Calculated properties

r2SCAN run on ordered Rb0.5Li0.5HgF4 in P-1 finished: me* (12° from [110]) = 8.8 m_0, me* (8° from [1−10]) = 39 m_0
r2SCAN+rVV10 run on BrIn5Se5 in Pmn2_1 finished: electron effective mass along a = 0.29 m_0, electron m* (∥ c) = 0.44 m_0, me* along b = 1.5 m_0
r2SCAN+U run on barium iron oxide (Ba3FeO4) in R-3c finished: electron eff. mass (ab plane) = 1.3 m_0, electron m* (∥ c) = 0.81 m_0
r2SCAN run on rubidium palladium fluoride (Rb3PdF6) in P2_1/c finished: electron effective mass along a = 4.2 m_0, me* along b = 4.2 m_0